DFT results

[PBEsol] Y4Cd4Al3Ga (space group #44) (remark: doubtful: the cell and its end members may not have kept one structure): energy of mixing from YCdAl and YCdGa in the P63/mmc structure = 0.589 meV/atom